C20H12FeN8Pt [P-1]
functional: r²SCAN+rVV10
elastic constant (C45): -0.9 GPa
elastic constant (C46): 3.1 GPa
elastic constant (C56): -1.4 GPa

Nb3 S4 [P63/m], (21-30)-oriented surface, top layer S, then Nb, S, half a layer of S, S, Nb and Nb and, on the other side, top layer Nb, then half a layer of S, 2 S, Nb, Nb, S and Nb
functional: DFT-r2SCAN
mean surface energy: 0.93 J/m²
mean tensile surface stress averaged over directions: 0.6 N/m

Ir3 Ni1 Sc4 [I4/mmm]
functional: DFT-r2SCAN
magnetic moment: 0.00 μB per atom

C17H18FeO [P1]
functional: r²SCAN+rVV10
formation energy: -0.05 eV per atom